Simulation summary

We ran r2SCAN on Ba₄SbPO (space group I4mm, No. 107) (remark: signs depend on the cell's orientation) and found that its second-order nonlinear coefficient d33 is 34.0 pm/V and its second-order nonlinear coefficient d31 is -15.4 pm/V.

We ran r2SCAN shifted to the HSE06 gap on LiLaPdSn (space group F-43m, No. 216) and found that its static index of refraction (electronic only) is 4.87, its optical dielectric constant is 23.7, its n at 589 nm is 3.43, its direct absorption edge (α = 1 μm⁻¹) is 0.92 eV, its theoretical absorption onset relative to the band gap is 0.55 eV and its direct absorption edge (α = 10 μm⁻¹) is 0.95 eV.

When ZrSn₂S₃Se₃ (space group P3m1, No. 156) (-0.5% biaxial strain parallel to (0001)) is calculated with HSE06+D3(BJ), the minimum optical phonon frequency ω_min at the Γ point (imaginary modes negative) is 24.47 cm⁻¹.

When LiAcO(TeO₃) (space group P2₁/m, No. 11) is calculated with r2SCAN, the first-neighbor distance r(Li–O) is 1.88 Å, the first-neighbor distance r(Te–O) is 1.89 Å and the first-neighbor distance r(Ac–O) is 2.44 Å.

When CsIF (space group I4/mmm, No. 139) is calculated with HSE06, the theoretical VBM–CBM gap is 3.02 eV.

We ran r2SCAN on InAl₃P₄ (space group P-43m, No. 215) and found that its average on-site force constant of In is 162 N/m, its average on-site force constant of Al is 171 N/m and its average on-site force constant of P is 190 N/m.

We ran r2SCAN on Sc₂TiNiCu₂Al₃ (space group Amm2, No. 38) and found that its atomic volume is 15.6 Å^3/atom.

When ZrTiAsP (space group P-6m2) is calculated with r2SCAN, the first-neighbor distance r(Ti–P) is 2.46 Å, the first-neighbor distance r(Zr–P) is 2.59 Å, the first-neighbor distance r(Ti–As) is 2.66 Å and the first-neighbor distance r(Zr–As) is 2.76 Å.